When hexagonal CuTi6Sb2 in P-62m is calculated with r2SCAN (remark: metallic, and in good metals electrons carry most of the heat), the bulk over shear modulus is 1.85, the longitudinal sound speed is 5.80 km/s, the transverse sound speed is 3.25 km/s, the mean sound speed is 3.62 km/s, the Debye temperature is 414 K and the minimum lattice thermal conductivity is 1.0 W/(m K).
When Li2ThP2 in P-3m1 is calculated with r2SCAN, the rms displacement along one axis at 298 K (Li) is 0.122 Å, the rms displacement along one axis at 298 K (Th) is 0.074 Å and the rms displacement along one axis at 298 K (P) is 0.082 Å.
We ran r2SCAN on hexagonal Rh3Ni3Mo in P63/m and found that its net magnetic moment is 0.36 μB/atom.
When trigonal Bi2FeBa3O9 in P-3m1 (shear strain of +6.75% between the [11-20] and [1-100] directions) is calculated with MGGAC, the net magnetic moment is 0.30 μB/atom.